compound; space group; method; remark; formation energy from the elements [eV/atom]
rhombohedral Mg2SnSiO6; R3; LDA; -; -2.74
tetragonal CaC4S4; I41/amd; r2SCAN+D3(BJ); -; -0.08
tetragonal Ni2NbSi; I4/mmm; r2SCAN; -; -0.40
rhombohedral RbNaAl2Br8; R-3; r2SCAN+rVV10; -; -1.53
hexagonal LuRh3B2; P6/mmm; SOGGA; -; -0.74
CuAl3O6; Cm; r2SCAN; -; -2.57
orthorhombic Ba2GeO4; Ama2; r2SCAN; -; -2.65
tetragonal ordered Rb0.5K1.5Po; P-4m2; PBEsol+SOC; doubtful: it includes the strain energy of another functional's geometry; -0.79
triclinic NaPb2VF8; P-1; r2SCAN+U; -; -2.83
tetragonal YHfSb; I4/mmm; r2SCAN; -; -0.83
triclinic C18H12O4S4; P-1; r2SCAN+rVV10; -; -0.14
hexagonal Ba4OF6; P63mc; r2SCAN; -; -3.87